Computed values

## Co2(PO4)F (C2/c)
r²SCAN+U+rVV10 results
unit cell volume (32 atoms): 340.8 Å³

## Ta2MoHg (Fm-3m)
DFT (PBEsol) results
volume of the unit cell (16 atoms): 280.1 Å³

## Zn2ZrTiO6 (R3)
PBE0+SOC results
volume of the unit cell (hexagonal axes): 327.1 Å³
number of atoms in the cell: 30

## diniobium carbide (Nb2C) (P-3m1)
MACE-MPA-0 (machine-learned potential) results
volume of the unit cell: 42.18 Å³
number of formula units Z: 1

## Na2ScTiO4 (P2/m)
DFT (PBEsol) results
unit cell volume (8 atoms): 88.60 Å³
volume per atom: 11.07 Å³

## ZrSn2S4 (Pbam)
r²SCAN+rVV10 results
unit cell volume: 364.6 Å³
number of atoms in the cell: 14

## digallium pentatelluride (Ga2Te5) (P-1)
HSE06+D3 results
cell volume: 227.6 Å³
number of formula units Z: 1

## bismuth telluride (Bi2Te3) (R-3m)
PBE+D3(BJ) results
conventional cell volume (hexagonal axes): 503.5 Å³
number of formula units Z: 3
volume per atom: 33.57 Å³

## ordered Ta0.5Nb0.5W (C2/m)
SevenNet-l3i5 (machine-learned potential) results
conventional cell volume (8 atoms): 136.7 Å³
volume per atom: 17.09 Å³

## Hg2STe (R-3m)
MACE-MPA-0 (machine-learned potential) results
unit cell volume (hexagonal axes, 12 atoms): 309.3 Å³
volume per atom: 25.77 Å³

## ZrVGe2 (P4/mmm)
r2SCAN meta-GGA results
remark: doubtful
volume of the conventional unit cell (Z = 1): 74.77 Å³

## CuInXeBr4 (R3c)
r²SCAN+rVV10 results
cell volume V (hexagonal axes, 126 atoms): 4400 Å³

## Tl2MgS2 (Ibam)
r²SCAN+rVV10 results
cell volume V: 534.0 Å³
number of formula units Z: 4

## RbSc5Te8 (C2/m)
r²SCAN+rVV10 results
cell volume V (28 atoms): 878.6 Å³

## W3Mo2S7Se3 (Cm)
r²SCAN+D3(BJ) results
volume of the unit cell: 562.0 Å³
number of formula units Z: 2
volume per atom: 18.73 Å³

## BaPbHgO2Cl2 (Cm)
WC results
unit cell volume: 316.8 Å³
number of formula units Z: 2

## Mn2AuGa (P4/mmm)
MACE-MPA-0 (machine-learned potential) results
unit cell volume (Z = 1): 60.70 Å³

## Ba2Rh5B4 (Fmmm)
r2SCAN meta-GGA results
volume of the conventional unit cell: 662.2 Å³
number of atoms in the cell: 44

## ordered Rb0.5Li0.5Sn (Fd-3m)
r2SCAN meta-GGA results
volume of the unit cell: 2314 Å³
number of atoms in the cell: 64

## NaAc2RuSe6 (Fm-3m)
MS1 results
remark: not the ground state
volume of the unit cell (Z = 4): 1020 Å³

## rocksalt lead selenide
DFT-LDA results
conventional cell volume (8 atoms): 219.4 Å³

## Ba2CaTaO6 (C2/m)
MACE-MPA-0 (machine-learned potential) results
conventional cell volume: 317.1 Å³
number of atoms in the cell: 20
volume per atom: 15.85 Å³

## Mn2Sb2Sn4O13 (Imm2)
PBE+U results
cell volume: 558.2 Å³
number of formula units Z: 2

## Cr2B (Fddd)
DFT (PBEsol) results
unit cell volume: 437.8 Å³
number of formula units Z: 16